Calculated properties

| Compound | Symmetry | System | observed | Functional | Remark | Result |
|---|---|---|---|---|---|---|
| GdCuS2 | P21/c | - | - | r²SCAN | - | elastic stiffness C44 47.9 GPa; elastic stiffness C55 39.7 GPa; elastic stiffness C66 54.6 GPa; elastic stiffness C15 5.5 GPa; elastic stiffness C25 -0.8 GPa; elastic stiffness C35 -7.5 GPa |
| tetragonal YPd3P | I4mm, no. 107 | - | - | mBEEF | - | atomic volume 17.1 A^3/atom |
| rhombohedral Cs2TlAl3F12 | R-3m, no. 166 | - | - | r²SCAN | - | first-neighbor distance r(Al–F) 1.75 angstrom; first-neighbor distance r(Tl–F) 2.71 angstrom; first-neighbor distance r(Cs–F) 3.01 angstrom |
| C26H24Cl2FeN8O10S2 | P-1 | - | - | r2SCAN+rVV10 | - | first-neighbor distance r(O–H) 0.99 angstrom; first-neighbor distance r(C–H) 1.08 angstrom; first-neighbor distance r(C–N) 1.31 angstrom; first-neighbor distance r(O–Cl) 1.44 angstrom; first-neighbor distance r(C–S) 1.71 angstrom; first-neighbor distance r(Fe–N) 1.95 angstrom |
| rhombohedral CaAu4Ga2Al | R-3m, no. 166 | - | - | r²SCAN | - | DOS at EF with SOC 0.30 per eV per atom |
| Ta2W2Ti | C2/m | - | - | PET-MAD-S 1.6 (machine-learned potential) | - | lowest zone-centre optic mode frequency (negative when imaginary) 89.85 cm⁻¹ |
| hexagonal Dy3CoAlS7 | P6_3, no. 173 | - | - | r²SCAN | 4f levels left out | calculated direct gap Eg^dir 0.65 eV |
| orthorhombic RhSe2 | Pnma, no. 62 | - | - | PBEsol | - | ωp 1.6 eV; RMS Fermi speed 0.25 ×10⁶ m/s; D(EF) including both spins 0.31 per eV per atom; total e–ph coupling constant 0.25; transport electron-phonon coupling constant 0.24; energy below which phonons contribute 50% of the transport coupling constant λtr 16 meV |
| monoclinic Cs4AuHCl2 | P2/m, no. 10 | - | - | r2SCAN+rVV10 | - | convex hull distance ΔE_hull 68 meV/atom; cohesion energy 2.74 eV per atom; ρ_calc 4.08 g/cc; formation energy per atom including spin-orbit coupling -1.242 eV per atom |
| hexagonal YIrP | P6_3/mmc, no. 194 | - | - | r²SCAN | - | unscreened plasma energy of the conduction electrons 5.57 eV; lowest unscreened intraband plasma energy over electric-field directions 3.10 eV; lowest bulk plasmon energy 18.31 eV; −ε′/ε″ (633 nm) 0.27; solar absorptance αs (opaque) 44 % |
| Ca2Pd6GeB | R-3m | - | - | r²SCAN | - | Ca 3d PDOS at EF (states/eV/Ca atom) 0.20; Pd 4d PDOS at EF (states/eV/Pd atom) 0.18; Ge 4s PDOS at EF (states/eV/Ge atom) 0.018; Ge 4p PDOS at EF (states/eV/Ge atom) 0.61; B 2p PDOS at EF (states/eV/B atom) 0.54 |
| rhombohedral PtS2 | R-3m, no. 166 | F atom occupying a S lattice site, growth conditions most conducive to defect formation | - | r2SCAN+rVV10 with HSE06 band edges | - | formation energy at the VBM for charge state +1 0.15 eV; formation energy at the VBM for charge state 0 1.29 eV; formation energy at the VBM for charge state -1 3.05 eV; formation energy at the VBM for charge state -2 5.22 eV; formation energy at the VBM for charge state -3 7.62 eV |
| monoclinic AgCoF4 | P2_1/c, no. 14 | - | - | r2SCAN+U | - | effective mass of electrons normal to the (100) plane 3.3 m0; electron effective mass along b 5.1 m0; electron m* (∥ c) 37 m0 |
| CsRb2VSe4 | I-42m | - | - | r2SCAN + SOC | - | valence-band spin-orbit splitting ΔSO 0.18 eV; valence-band spin splitting 0.00 meV; CB spin splitting 0.00 meV |
| orthorhombic perovskite ScCrO3 | - | O 1s core level, reference: IrO2, in space group 136 | - | r²SCAN | - | core-level binding energy referenced to the VBM 529.32 eV; core-level shift -0.68 eV; initial-state component of the XPS chemical shift -2.01 eV; final-state screening contribution to the chemical shift 1.33 eV |
| Fr2NaLiSe2 | P-4m2 | -1.5% uniaxial strain along [100] | - | PBEsol | - | absorption edge at α = 10 μm⁻¹ 3.146 eV; reflectance at 589 nm 20.13 %; optical constant n at 589 nm 2.616; extinction coefficient k at 589 nm 0.161; optical constant n at 193 nm 1.373; extinction coefficient k at 193 nm 1.429 |
| Ba2CoOsO6 | Fm-3m | - | - | PBEsol | - | ρ_calc 8.129 g/cc; nearest-neighbor distance averaged over all atoms 2.128 angstrom; lattice parameter a 7.971 angstrom; average Co-site bond length (4 nearest neighbors) 2.043 angstrom |
| PtGe/Si(001) stack | - | - | - | r²SCAN | - | γ_int 0.32 J/m^2 |
| NiPd3O4 | Cmmm | - | - | Meep, on r2SCAN+U | - | wire-grid polarisation extinction ratio for 365 nm light 19.1 dB; wire-grid transmission for the passed polarisation at 365 nm 68 % |
| Ti4CrGe3 | I4/mcm | - | - | PBEsol | - | atomic volume 14.7 A^3/atom |
| tetragonal Y8InSe4 | I4/m, no. 87 | (101) surface plane, 7.5 Å slab | - | HSE06 | - | density of states within about 0.2 eV of the Fermi energy 0.513 states/eV per atom |
| SiO2 | Ibam | (011) surface, ending in O over Si, from the bulk band edges | SiO2 (amorphous): surface electron affinity 0.9 eV (298 K) | HSE06 | - | conduction band minimum below the vacuum level 3.02 eV |
| tetragonal SrFeF4 | I4/mcm, no. 140 | - | - | r2SCAN+U | - | AFM–PM transition temperature TN 1.2 K; MFA critical temperature Tc 1.5 K; θCW -1.8 K; spin wave (SW) bandwidth WSW 0.21 meV; spin-wave velocity along the fastest direction 0.13 km/s; lowest magnon propagation speed 0.08 km/s |
| tetragonal Hf2AgIn | P4/mmm, no. 123 | - | - | rSCAN | - | ΔHf -0.09 eV per atom |